DFT results

| formula | space group | functional | result |
|---|---|---|---|
| Li2SeO4 | R-3 | r²SCAN | unit cell volume (hexagonal axes, 126 atoms) 1570 Å³ |
| rhombohedral Zr$_{32}$O$_9$N$_{27}$ | R$\bar{3}$m, no. 166 | r²SCAN | cell volume V (hexagonal axes, 204 atoms) 2491 Å³; volume per atom 12.21 Å³ |
| tetragonal WNbVC$_3$ | I4mm, no. 107 | GGA-PBEsol | unit cell volume (Z = 2) 121.1 Å³ |
| AgCrSnO4 | Imma | PBE+U | cell volume V 369.0 Å³; number of formula units Z 4; volume per atom 13.18 Å³ |
| Ti2Nb5 | C2/m | MACE-MPA-0 (machine-learned potential) | unit cell volume 251.4 Å³; number of atoms in the cell 14 |
| Ba2Sn | Pnma | r2SCAN+rVV10 | volume of the conventional unit cell 520.2 Å³; number of formula units Z 4 |
| cubic GaCoRuZr | F$\bar{4}$3m, no. 216 | GGA-PBEsol | volume of the unit cell (Z = 4) 227.9 Å³ |
| half-Heusler IrHfSb | - | r²SCAN | unit cell volume 250.0 Å³; number of formula units Z 4; volume per atom 20.83 Å³ |
| tetragonal BiIn$_2$Na | P4/mmm, no. 123 | r²SCAN | cell volume (Z = 1) 107.9 Å³; volume per atom 26.98 Å³ |
| rhombohedral AgBr$_3$ | R$\bar{3}$m, no. 166 | HSE | unit cell volume (hexagonal axes) 393.4 Å³; number of atoms in the cell 12; volume per atom 32.78 Å³ |
| monoclinic CSi$_5$ | C2/m, no. 12 | LDA | unit-cell volume (24 atoms) 378.7 Å³ |
| monoclinic GaAl$_2$YN$_4$ | Pm, no. 6 | SevenNet-0 (machine-learned potential) | cell volume V 102.1 Å³; number of atoms in the cell 8 |